{"compound": "Ba2CN2Br2", "space_group": "C2/m", "system": "-1% biaxial strain in the (001) plane", "method": "r2SCAN+D4", "energy relative to the unstrained cell [meV/atom]": 0.744, "mean in-plane stress, positive in tension [GPa]": -0.454}
{"compound": "rhombohedral LaY3Hf4O14", "space_group": "R-3m", "system": "-0.5% biaxial strain in the (0001) plane", "method": "r2SCAN", "energy relative to the unstrained cell [meV/atom]": 0.842, "mean in-plane stress, positive in tension [GPa]": -1.832}
{"compound": "trigonal LiTlZrF6", "space_group": "P312", "system": "+3% biaxial strain in the (0001) plane", "method": "PBEsol", "energy relative to the unstrained cell [meV/atom]": 4.602, "mean in-plane stress, positive in tension [GPa]": 1.393}
{"compound": "trigonal TiSn3SSe7", "space_group": "P3m1", "system": "+0.75% biaxial strain in the (0001) plane", "method": "PET-MAD-S 1.6+D3(BJ) (machine-learned potential)", "energy relative to the unstrained cell [meV/atom]": 1.194, "mean in-plane stress, positive in tension [GPa]": 1.012}
{"compound": "rhombohedral ordered Ge0.75Si0.25", "space_group": "R3m", "system": "+1% biaxial strain in the (0001) plane", "method": "MACE-MPA-0 (machine-learned potential)", "energy relative to the unstrained cell [meV/atom]": 2.301, "mean in-plane stress, positive in tension [GPa]": 1.608}
{"compound": "In6WO12", "space_group": "R-3", "system": "+1.5% biaxial strain in the (11-20) plane", "method": "r2SCAN", "energy relative to the unstrained cell [meV/atom]": 4.160, "mean in-plane stress, positive in tension [GPa]": 3.779}
{"compound": "rhombohedral Ga2Al5P4As3", "space_group": "R3m", "system": "+1.5% biaxial strain in the (10-10) plane, other dimensions held", "method": "PET-OMAD-S (machine-learned potential)", "energy relative to the unstrained cell [meV/atom]": 5.144, "mean in-plane stress, positive in tension [GPa]": 2.520}
{"compound": "monoclinic ordered CaIn1.5Ga0.5Te4", "space_group": "Pm", "system": "+2.4% biaxial strain in the (010) plane", "method": "PBEsol", "energy relative to the unstrained cell [meV/atom]": 7.257, "mean in-plane stress, positive in tension [GPa]": 1.435}
{"compound": "Zn5S3SeTe", "space_group": "R3m", "system": "+3% biaxial strain in the (10-10) plane", "method": "BEEF-vdW", "energy relative to the unstrained cell [meV/atom]": 12.61, "mean in-plane stress, positive in tension [GPa]": 2.919}
{"compound": "In4NSbPAs", "space_group": "Cm", "system": "-0.75% uniaxial strain along [010]", "method": "r2SCAN", "energy relative to the unstrained cell [meV/atom]": 0.378, "uniaxial stress, positive in tension [GPa]": -0.606}
{"compound": "monoclinic ordered CdS0.25Se0.75", "space_group": "Pm", "system": "-1.6% biaxial strain in the (001) plane", "method": "Stillinger-Weber (force field)", "energy relative to the unstrained cell [meV/atom]": 4.926, "mean in-plane stress, positive in tension [GPa]": -1.876}
{"compound": "rhombohedral ordered Sn0.5Ge0.5Se", "space_group": "R-3m", "system": "+2% uniaxial strain along [11-20]", "method": "PET-OMat-S (machine-learned potential)", "energy relative to the unstrained cell [meV/atom]": 1.529, "uniaxial stress, positive in tension [GPa]": 0.979}
{"compound": "pyrite PtN2", "system": "+1.5% uniaxial strain along [001]", "method": "r2SCAN", "energy relative to the unstrained cell [meV/atom]": 4.638, "uniaxial stress, positive in tension [GPa]": 10.38}
{"compound": "CaMg5Se6", "space_group": "C2/m", "system": "+1% biaxial strain in the (100) plane, other dimensions held", "method": "SevenNet-l3i5+D3(BJ) (machine-learned potential)", "energy relative to the unstrained cell [meV/atom]": 1.931, "mean in-plane stress, positive in tension [GPa]": 1.443}
{"compound": "orthorhombic BaPtInSn2", "space_group": "Imm2", "system": "-0.8% biaxial strain in the (001) plane", "method": "PET-OMAD-S (machine-learned potential)", "energy relative to the unstrained cell [meV/atom]": 0.761, "mean in-plane stress, positive in tension [GPa]": -0.572}
{"compound": "orthorhombic LaTaN2O", "space_group": "Fmmm", "system": "-3% uniaxial strain along [100]", "method": "SevenNet-l3i5 (machine-learned potential)", "energy relative to the unstrained cell [meV/atom]": 10.61, "uniaxial stress, positive in tension [GPa]": -8.025}
{"compound": "orthorhombic Co10NiPtAl4", "space_group": "Imm2", "system": "-4.5% uniaxial strain along [100], other dimensions held", "method": "SevenNet-0 (machine-learned potential)", "energy relative to the unstrained cell [meV/atom]": 24.47, "uniaxial stress, positive in tension [GPa]": -16.24}
{"compound": "Cr3Si-type V3Pt", "system": "-3% uniaxial strain along [111], other dimensions held", "method": "MEAM (force field)", "energy relative to the unstrained cell [meV/atom]": 11.42, "uniaxial stress, positive in tension [GPa]": -8.947}
{"compound": "cubic CaInF6", "space_group": "Fm-3m", "system": "+1.5% biaxial strain in the (001) plane", "method": "PBEsol", "energy relative to the unstrained cell [meV/atom]": 3.464, "mean in-plane stress, positive in tension [GPa]": 1.809}
{"compound": "trigonal Ti2SnPtS8", "space_group": "P3m1", "system": "-0.8% biaxial strain in the (0001) plane", "method": "GFN1-xTB (tight binding)", "remark": "doubtful: it relaxed to a cell whose proportions differ from the given one's by over 8%", "energy relative to the unstrained cell [meV/atom]": 0.805, "mean in-plane stress, positive in tension [GPa]": -0.962}
{"compound": "orthorhombic Ga2AlN2P", "space_group": "Imm2", "system": "+2.4% biaxial strain in the (001) plane, other dimensions held", "method": "r2SCAN", "energy relative to the unstrained cell [meV/atom]": 15.16, "mean in-plane stress, positive in tension [GPa]": 7.112}